DFT results

trigonal NiGaAtO6 (P-31c) was studied in r²SCAN+U shifted to the HSE06 gap, where its long-wavelength limit of the optical refractive index n∞ equals 2.25, its high-frequency dielectric constant ε∞ equals 5.06, its n at 589 nm equals 2.50, its long-wavelength Δn equals 0.077, its Δn at 589 nm equals 0.128 and its energy at which direct absorption first reaches 1 per micrometre equals 2.16 eV.